[r2SCAN with HSE06 band edges] Bi12TiO20 (space group I23, No. 197), oxygen self-interstitial, at the allowed chemical potentials that minimize its formation energy (remark: further charges may be stable): ΔH_f (E_F = E_VBM + E_g/2) = 1.64 eV